First-principles data

According to r2SCAN+rVV10, Ca5GeBr12 (space group C2/m) has a specific heat capacity at constant volume c_V (T = 298 K) of 0.352 J g⁻¹ K⁻¹.

At the r2SCAN+rVV10 level, PbBi2S4 (space group Pnma) shows a specific heat capacity at constant volume c_V (T = 298 K) of 0.221 J g⁻¹ K⁻¹.

According to r²SCAN, rhombohedral O₃ScY (space group R-3, #148) has a specific heat capacity at constant volume c_V (T = 298 K) of 0.542 J g⁻¹ K⁻¹.

According to r2SCAN+U, MnAsO4·H2O (space group C2/c) has a specific heat capacity at constant volume c_V (T = 298 K) of 0.645 J g⁻¹ K⁻¹.

According to r2SCAN+rVV10, AgMg2AlTe4 (space group I-42m) has a specific heat capacity at constant volume c_V (T = 298 K) of 0.270 J g⁻¹ K⁻¹.

According to r2SCAN+rVV10, rhombohedral BiInS₂ (space group R3m, #160) has a specific heat capacity at constant volume c_V (T = 298 K) of 0.248 J g⁻¹ K⁻¹.

According to r2SCAN+U, β′-LiNiO₄P has a specific heat capacity at constant volume c_V (T = 298 K) of 0.724 J g⁻¹ K⁻¹.

At the r2SCAN+rVV10 level, monoclinic O₅V₂ (space group C2/m, #12) shows a specific heat capacity at constant volume c_V (T = 298 K) of 0.681 J g⁻¹ K⁻¹.

At the r²SCAN level, hexagonal MnNa₆S₄ (space group P6₃mc, #186) shows a specific heat capacity at constant volume c_V (T = 298 K) of 0.801 J g⁻¹ K⁻¹.

According to r2SCAN+U+rVV10, triclinic FMn₅O₉ (space group P1, #1) has a specific heat capacity at constant volume c_V (T = 298 K) of 0.599 J g⁻¹ K⁻¹.